Simulation summary

Q: What does MS0 give for Pt3Ni2Ag [P4/mmm]?
A: The net magnetic moment is 2.92 μB per formula unit.

Task: estimate the DFT-r2SCAN result for SrCuZnF7 [Imma].
Answer: net moment per formula unit 0.00 μB

Q: What does PBE+U give for Na8Ag6Fe2O9 [P-3]?
A: The magnetic moment per formula unit is 0.00 μB.

Q: What does DFT-r2SCAN give for Ti3NbPb2C2 [P3m1]?
A: The net moment per formula unit is 0.00 μB.

Task: estimate the DFT-r2SCAN result for Y3SiN2 [P63/mmc].
Answer: magnetic moment 0.00 μB/formula unit

Task: estimate the r²SCAN+rVV10 result for Br2O5 [P21/c].
Answer: total magnetic moment 0.00 μB/formula unit

Q: What does r²SCAN+rVV10 give for Zn3Se2Br2 [P-4m2]?
A: The magnetic moment is 0.00 μB per formula unit.

Q: What does rev-vdW-DF2 give for Zr2TeI2 [P-62c]?
A: The net magnetic moment is 0.00 μB/formula unit.

Q: What does DFT-r2SCAN give for LuAlSi [Cmcm]?
A: The net magnetic moment is 0.00 μB per formula unit.

Q: What does DFT-r2SCAN give for NbWSi [Pnma]?
A: The magnetic moment per formula unit is 0.00 μB.

Q: What does DFT-r2SCAN give for Bi2Pd2O7 [Fd-3m]?
A: The magnetic moment is 0.00 μB per formula unit.

Q: What does DFT-r2SCAN give for UAsSe [I4/mmm] (remark: another spin order may be lower)?
A: The magnetic moment is 2.50 μB/formula unit.

Task: estimate the TM result for CoSbO4 [C2/c] (remark: another spin order may be lower).
Answer: magnetic moment per formula unit 2.00 μB

Q: What does DFT-r2SCAN give for AmCl3 [P63/m]?
A: The total spin moment per formula unit is 6.0 μB.

Q: What does DFT-PBEsol give for Hf2CrMn2Fe [C2/m] (remark: another spin order may be lower)?
A: The net moment per formula unit is 2.55 μB.

Task: estimate the r²SCAN+rVV10 result for KPdH4 [Cmmm].
Answer: magnetic moment 0.00 μB/formula unit

Q: What does DFT-r2SCAN give for Sr3Mg7Ga4 [Immm]?
A: The total magnetic moment is 0.00 μB per formula unit.

Task: estimate the r²SCAN+U result for CrSbO3 [Pnma].
Answer: net magnetic moment per formula unit 0.00 μB

Q: What does r²SCAN+D3(BJ) give for Sn2V2SSe7 [P3m1] (remark: another spin order may be lower)?
A: The magnetic moment is 2.53 μB per formula unit.

Q: What does AM05 give for CoPd [Pm-3m] (remark: other calculations of this phase find no net moment)?
A: The net magnetic moment is 2.22 μB per formula unit.

Q: What does r²SCAN+rVV10 give for Cr4CN2Cl2 [P-3m1]?
A: The total magnetic moment is 0.00 μB/formula unit.

Q: What does r²SCAN+D4 give for BiSb3Te6 [R3m]?
A: The net magnetic moment per formula unit is 0.00 μB.

Q: What does r²SCAN+rVV10 give for Ga5Te6Cl3 [Pm]?
A: The net magnetic moment is 0.00 μB/formula unit.

Task: estimate the DFT-r2SCAN result for tetragonal Sr2FeReO6.
Answer: magnetic moment per formula unit 3.0 μB